DFT results

Calculations on hexagonal perovskite Ba5Nb4O15 with B3LYP (remark: of the electrons alone, at long wavelengths) yield a refractive index of 2.08 and a refractive index anisotropy (Δn) of 0.124.

Calculations on SrMg2NiF8 (Cmmm) with HSE06 yield a largest sphere-integrated Ni moment magnitude of 1.77 μ_B.

Calculations on Cs2Hg3Ge2S8 (P-1) with r²SCAN+rVV10 yield an atomic volume of 27.8 Å³ per atom.

Calculations on LiCaIrH6 (F-43m) with r²SCAN shifted to the HSE06 gap yield a direct absorption edge (α = 10 μm⁻¹) of 5.92 eV, an α at 589 nm (direct transitions only) of 0.00 per μm and a theoretical maximum power conversion efficiency of a 0.5 μm thick solar cell from direct absorption of 0.0 %.

Calculations on LaY4S6 (Cmcm) with r2SCAN yield a 5d orbital population per La atom (occupied states) of 1.7, a 4f orbital population per La atom (occupied states) of 0.2, a normalized first moment of the occupied La 4f projected density of states about EF of -3.04 eV, a 4d orbital population per Y atom (occupied states) of 2.0, a 3p orbital population per S atom (occupied states) of 4.7 and a normalized first moment of the occupied S 3p projected density of states about EF of -4.81 eV.

With r²SCAN+rVV10, we obtain for Tl2TiI2Br4 (I4/mmm) an atomic volume of 32.3 Å³ per atom.

With r2SCAN, we obtain for Na3Tm2BiS6 (C2/m) a conduction-band effective mass of 0.75 m_e.

With PBEsol with the coupling to phonons, we obtain for ScTi4N5 (Immm) a γ of 13.73 mJ/(mol K²).

Calculations on LiCdCl3 (Pm-3m) with CHGNet 0.3.0 (machine-learned potential) (remark: without LO-TO splitting) yield a highest Γ-point phonon frequency of 209 cm-1.

Calculations on C16H6Cl2N4 (P21/c) (at 2 gigapascals) with LDA yield a computed minimum vertical band gap of 1.312 eV.

Calculations on TaIrCu4 (F-43m) with PBEsol (remark: doubtful: two programs disagree under PBEsol) yield a ħω_p (directional average) of 2.389 eV and an orientationally averaged ρλ figure of merit of 34.35 10⁻¹⁶ Ω m².

With r²SCAN + SOC, we obtain for MgP4 (P21/c) (remark: The undoped crystal's own electrons and holes change the coefficient by 10 μV/K or more up to 10¹⁹ per cm³ at 900 K, and the second set's often at heavier doping and lower temperature too. Those values hang on the gap, and on giving electrons and holes the same relaxation time. r2SCAN usually makes a gap too narrow. HSE06 gives these bands a gap of 1.20 eV) an intrinsic Seebeck coefficient along the direction of highest electrical conductivity at 600 K of -368 μV K⁻¹, an intrinsic Seebeck coefficient along the direction of highest electrical conductivity at 900 K of -276 μV K⁻¹, an intrinsic S at T = 600 K along the principal axis with the second-largest σ of 271 μV K⁻¹, an intrinsic S at T = 900 K along the principal axis with the second-largest σ of 236 μV K⁻¹, a thermopower S at 600 K (undoped, direction of third-highest electrical conductivity) of 92 μV K⁻¹ and a thermopower S at 900 K (undoped, direction of third-highest electrical conductivity) of 58 μV K⁻¹.

Calculations on Nb2Sn (Cmmm) with SevenNet-0 (machine-learned potential) yield a compression modulus of 140 GPa.

With HSE06, we obtain for Zr2TaSiC4 (P3m1) ((11-20) plane strained biaxially by +3%, remaining dimensions unchanged) a density of electronic states g(E) within roughly 0.2 eV on either side of the Fermi level of 0.384 states/eV per atom, an E(ε) − E(0) of 30.43 meV per atom and a mean biaxial stress (tension positive) of 10.80 GPa.

With r2SCAN, we obtain for Sr2Pt3O8 (R-3m) a shear modulus of 41.1 GPa, a modulus of elasticity in tension of 111 GPa, a Poisson ratio (ν) of 0.35, a theoretical density of 7.93 g/cm3, a bulk modulus (K) of 123 GPa and a universal anisotropy of 0.91.

With r2SCAN, we obtain for TiCuSn (P63mc) a nearest-neighbour Cu–Sn distance of 2.54 Å and a nearest-neighbour Ti–Cu distance of 2.80 Å.